Computed values

Compound	Symmetry	System	Theory	Remark	Result	measured
orthorhombic Mn₃Ga₂Al	Cmmm	under +1.5% shear between [010] and [001]	mBEEF	-	mean density of states in a window of roughly ±0.2 eV centred on EF 0.467 states/eV per atom; electron spin polarization in an energy window around EF -36.29 %; highest spin moment of any atom 2.931 Bohr magnetons	-
tetragonal ScZrRuCo	P4mm	(100) plane strained biaxially by +2.4%, remaining dimensions unchanged	PBEsol	-	mean density of states in a window of roughly ±0.2 eV centred on EF 0.437 states/eV per atom; average Fermi velocity 3.310 10⁵ m/s; total energy per atom referenced to zero strain 20.71 meV atom⁻¹; mean in-plane stress (negative in compression) 8.269 GPa	-
rhombohedral LaCo	R-3m	-	PBEsol	-	mean density of states in a window of roughly ±0.2 eV centred on EF 1.543 states/eV per atom; average Fermi velocity 1.711 10⁵ m/s	-
tetragonal Pt₃Ni₂Ag	P4/mmm	-	r2SCAN	-	mean density of states in a window of roughly ±0.2 eV centred on EF 0.811 states/eV per atom; electron spin polarization in an energy window around EF -57.33 %; highest spin moment of any atom 1.023 Bohr magnetons	-
rhombohedral RuRh₂Pd	R-3m	(11-20)-oriented surface, 5.4 Å thick	HSE06	-	mean density of states in a window of roughly ±0.2 eV centred on EF 0.899 states/eV per atom	-
CrNbCN	R3m	-	TM	-	mean density of states in a window of roughly ±0.2 eV centred on EF 0.261 states/eV per atom; average Fermi velocity 4.574 10⁵ m/s; electron spin polarization in an energy window around EF -40.30 %; highest spin moment of any atom 2.110 Bohr magnetons	-
HfNbTi2C4	Cmmm	-	r2SCAN+SOC	-	mean density of states in a window of roughly ±0.2 eV centred on EF 0.227 states/eV per atom	-
tetragonal WFe₂Al	P4/mmm	(110)-oriented surface, 4.0 Å thick	optB86b-vdW	-	mean density of states in a window of roughly ±0.2 eV centred on EF 1.387 states/eV per atom; electron spin polarization in an energy window around EF -37.51 %; highest spin moment of any atom 0.995 Bohr magnetons	-
Ag2PS3	Imm2	-	HSE06	-	mean density of states in a window of roughly ±0.2 eV centred on EF 0.060 states/eV per atom	-
orthorhombic ordered Sn₀.₄Si₀.₁Ge₀.₅	Imm2	(010) in-plane biaxial strain of -2%	LDA	-	mean density of states in a window of roughly ±0.2 eV centred on EF 0.063 states/eV per atom; total energy per atom referenced to zero strain 7.935 meV atom⁻¹; mean in-plane stress (negative in compression) -2.471 GPa	-
CrB-type TaB	-	-	r2SCAN-L	-	mean density of states in a window of roughly ±0.2 eV centred on EF 0.220 states/eV per atom	-
tetragonal AuTi₂As₃	P-4m2	-	PBEsol	-	mean density of states in a window of roughly ±0.2 eV centred on EF 0.520 states/eV per atom; polycrystalline shear modulus in the Voigt-Reuss-Hill approximation 41.13 GPa; isotropic Young's modulus in the Voigt–Reuss–Hill (VRH) scheme 111.8 GPa; elastic stiffness coefficient c11 206.9 GPa; elastic stiffness coefficient c12 123.3 GPa; elastic stiffness coefficient c13 81.89 GPa	-
AuAg₈	-	(110)-oriented film, thickness ≈ 12 Å, indexed as {100} in the underlying cubic cell	HSE06	-	mean density of states in a window of roughly ±0.2 eV centred on EF 0.259 states/eV per atom	-
tetragonal V₃Ga₂	P4/mbm	-	r2SCAN	-	mean density of states in a window of roughly ±0.2 eV centred on EF 0.502 states/eV per atom	-
cubic ZnCu₇	Fm-3m	-	r2SCAN	-	mean density of states in a window of roughly ±0.2 eV centred on EF 0.298 states/eV per atom	-
tetragonal BaAlGaSn₂	I-4m2	-	SCAN+rVV10	-	mean density of states in a window of roughly ±0.2 eV centred on EF 0.407 states/eV per atom	-
orthorhombic Pd₃Sn	Pmmn	same cell size and shape as Cu₃Sn	r2SCAN+SOC	-	mean density of states in a window of roughly ±0.2 eV centred on EF 0.309 states/eV per atom	-
orthorhombic ordered In₀.₇₅Ga₀.₂₅Sn	Cmmm	-	r2SCAN-L	doubtful: the k-mesh, or the interpolation on it, may be too coarse	mean density of states in a window of roughly ±0.2 eV centred on EF 0.498 states/eV per atom	-
trigonal YTi₂N₃	P-3m1	-	r2SCAN+SOC	-	mean density of states in a window of roughly ±0.2 eV centred on EF 0.338 states/eV per atom	-
tetragonal ScPt₂Hg	P4/mmm	-	r2SCAN	-	mean density of states in a window of roughly ±0.2 eV centred on EF 0.442 states/eV per atom; average Fermi velocity 5.670 10⁵ m/s	-
WMoRu2	Pmmm	on the lattice of WMoPt2	LDA	-	mean density of states in a window of roughly ±0.2 eV centred on EF 1.192 states/eV per atom; average Fermi velocity 4.447 10⁵ m/s	-
TiTaCo	Fmmm	+4.5% biaxial strain in the (010) plane, other dimensions held	rMS-RPBEl	-	mean density of states in a window of roughly ±0.2 eV centred on EF 1.226 states/eV per atom	-
tetragonal Pb₂CuO₂ClBr	I4mm	-	r2SCAN	-	mean density of states in a window of roughly ±0.2 eV centred on EF 0.144 states/eV per atom	-
RhAuSn2	P-3m1	-	r2SCAN	-	mean density of states in a window of roughly ±0.2 eV centred on EF 0.416 states/eV per atom; direction-averaged ωp 6.888 eV; intraband plasma frequency ωp (E ∥ ab) 7.636 eV; intraband plasma frequency ωp (E ∥ c) 5.072 eV; direction-averaged resistivity scaling figure of merit (ρ0λ) 10.29 10⁻¹⁶ Ω m²; basal-plane resistivity scaling figure of merit (ρ0λ) 8.383 10⁻¹⁶ Ω m²	-
monoclinic Zr₂Ni₇	C2/m	-	OFR2	-	mean density of states in a window of roughly ±0.2 eV centred on EF 0.854 states/eV per atom	-
cubic Ru₃Pt	Pm-3m	-	HSE06	-	mean density of states in a window of roughly ±0.2 eV centred on EF 0.741 states/eV per atom; average Fermi velocity 7.538 10⁵ m/s	-
tetragonal Lu₅FeAg₄	P4/mmm	same cell size and shape as Sc₅FeAg₄	HSE06	-	mean density of states in a window of roughly ±0.2 eV centred on EF 0.420 states/eV per atom	-
monoclinic AuGeAs₂	C2/m	under an applied pressure of 5 GPa	PBEsol	-	mean density of states in a window of roughly ±0.2 eV centred on EF 0.332 states/eV per atom; average Fermi velocity 9.262 10⁵ m/s	-
tetragonal Zr₄GaSi	I422	-	r2SCAN+SOC	-	mean density of states in a window of roughly ±0.2 eV centred on EF 0.702 states/eV per atom	-
rhombohedral SrZrSb₂	R-3m	-	r2SCAN+SOC	-	mean density of states in a window of roughly ±0.2 eV centred on EF 0.194 states/eV per atom	-
WB	-	(100)-oriented film, roughly 10 Å in thickness, outermost W sites occupied by V	r2SCAN	-	mean density of states in a window of roughly ±0.2 eV centred on EF 0.410 states/eV per atom; electron spin polarization in an energy window around EF 4.81 %; highest spin moment of any atom 1.248 Bohr magnetons	-
L10 NiFe	P4/mmm	+3.38% shear strain between [100] and [001]	OFR2	-	mean density of states in a window of roughly ±0.2 eV centred on EF 0.589 states/eV per atom; average Fermi velocity 4.985 10⁵ m/s; electron spin polarization in an energy window around EF -43.53 %; highest spin moment of any atom 2.653 Bohr magnetons; total energy per atom referenced to zero strain 5.718 meV atom⁻¹; τ 4.602 GPa	unstrained Fe0.5Ni0.5 (alloy, Fm-3m): ordered moment 2.54 μB (single crystal, for Fe, 300 K, disordered, neutron scattering)